First-principles data

[r2SCAN+rVV10] monoclinic Cu2HgSnTe2S2 (C2, #5), at a temperature of 300 K: frequency below which heat is carried (50%) = 22 cm-1, frequency below which heat is carried (90%) = 72 cm-1
[r2SCAN+rVV10 shifted to the HSE06 gap] cubic Sr3PBr3 (I4_132, #214): direct absorption at 589 nm = 0.00 per μm, efficiency of an ideal solar cell 0.5 μm thick by direct absorption = 6.7 %
[HSE06] Zr2Zn3In (Pmm2): elastic Debye temperature = 388.0 K
[r2SCAN+U] orthorhombic SrCuZn2F8 (Cmmm, #65): other spins edge below the valence band top = 0.40 eV, other spins edge above the conduction band bottom = 1.69 eV